Simulation summary

Calculations on MgFe2Ir4Al (P4mm) with r2SCAN yield a conventional cell volume of 109.7 Å³, a number of formula units Z of 1 and a volume per atom of 13.71 Å³.
With r2SCAN, we obtain for Hf2Nb2Mn6GaAl (P3m1) a cell volume (12 atoms) of 185.8 Å³ and a volume per atom of 15.48 Å³.
Calculations on Ti2Nb2CN3 (Amm2) with r2SCAN yield a volume of the conventional unit cell (16 atoms) of 168.4 Å³.
With PBE, we obtain for hexagonal close-packed Ru a unit cell volume (2 atoms) of 27.58 Å³.
With SevenNet-0 (machine-learned potential), we obtain for columbite TiO2 a unit-cell volume (12 atoms) of 126.0 Å³.
With PBEsol, we obtain for Zn2Cr3AlSe8 (R-3m) a unit cell volume (hexagonal axes) of 854.8 Å³, a number of atoms in the cell of 42 and a volume per atom of 20.35 Å³.
With WC, we obtain for TaNbCN (P-6m2) a cell volume V (8 atoms) of 88.22 Å³.
With r2SCAN, we obtain for Zr2Ta2Au (I4/mmm) a unit cell volume (10 atoms) of 196.3 Å³.
With HSE06, we obtain for PbSn (R-3m) a unit-cell volume (hexagonal axes, Z = 12) of 922.6 Å³ and a volume per atom of 38.44 Å³.
Calculations on cotunnite (PbCl2) (Pnma) with LAK yield a volume of the unit cell of 333.2 Å³, a number of formula units Z of 4 and a volume per atom of 27.77 Å³.
With HSE06, we obtain for Ca4SeS3 (Pm-3m) a volume of the conventional unit cell (8 atoms) of 191.2 Å³.
With MS-B86bl, we obtain for Sc4PdAg3 (P4/mmm) a unit cell volume of 157.0 Å³ and a number of atoms in the cell of 8.
Calculations on SrIrSi (P2_13) with PET-MAD-S 1.6 (machine-learned potential) yield a conventional cell volume (Z = 4) of 271.2 Å³.
Calculations on GaAlSeS2 (Cc) with r2SCAN yield a unit cell volume (20 atoms) of 460.0 Å³.
With PBEsol, we obtain for SrMgCuP2 (P3m1) a unit cell volume (5 atoms) of 102.4 Å³.
With revPBE, we obtain for Al3GaN4 (Pm-3m) a volume of the conventional unit cell of 71.11 Å³ and a number of formula units Z of 1.
Calculations on bulk Janus 3R-MoSSe with PBE+D3(BJ) yield a unit cell volume (hexagonal axes, 9 atoms) of 165.1 Å³.
Calculations on Zr8Nb2Sb7 (P-31m) with PBEsol yield a cell volume (17 atoms) of 358.7 Å³.
With BLYP, we obtain for Cu2HgSnTe4 (C2) a conventional cell volume of 532.3 Å³ and a number of atoms in the cell of 16.
With MACE-MPA-0 (machine-learned potential), we obtain for Pb4HgS3Se2 (I4/mmm) a conventional cell volume (Z = 2) of 560.1 Å³ and a volume per atom of 28.00 Å³.
Calculations on ScAu5 (P-62m) with revTPSS yield a unit-cell volume of 104.5 Å³ and a number of formula units Z of 1.
With HSE06, we obtain for FeOCl-type TiOCl (Pmmn) a cell volume of 116.0 Å³ and a number of atoms in the cell of 6.
Calculations on CdZnMo3O8 (P6_3mc) with r2SCAN+U yield a unit cell volume of 305.2 Å³, a number of formula units Z of 2 and a volume per atom of 11.74 Å³.
With r2SCAN, we obtain for Sr2Pd2Zn (Immm) a unit cell volume of 240.1 Å³ and a number of atoms in the cell of 10.
With r2SCAN, we obtain for Lu3S4 (I4/mmm) a cell volume (14 atoms) of 305.3 Å³.
Calculations on 3C-Ag with optB88-vdW yield a cell volume V (4 atoms) of 71.25 Å³.
With PBE, we obtain for Sr4AlSbO8 (C2/m) a cell volume of 393.2 Å³, a number of atoms in the cell of 28 and a volume per atom of 14.04 Å³.
With r2SCAN, we obtain for Al2O3 (Cm) a cell volume (90 atoms) of 894.6 Å³.
Calculations on VF3 (R-3c) with r2SCAN+U yield a volume of the conventional unit cell (hexagonal axes, 24 atoms) of 300.5 Å³ and a volume per atom of 12.52 Å³.
Calculations on Cd2HgZn2S5 (Cm) with SevenNet-0 (machine-learned potential) yield a unit cell volume (20 atoms) of 476.9 Å³.
Calculations on NaZn4P3 (C2/m) with PBEsol yield a unit-cell volume (16 atoms) of 289.1 Å³.
With LDA, we obtain for Ag2PdO2 (Immm) a conventional cell volume of 128.0 Å³ and a number of atoms in the cell of 10.